Simulation summary

With N12, we obtain for B2Al4P5As (P3m1) a unit cell volume (Z = 1) of 207.6 Å³.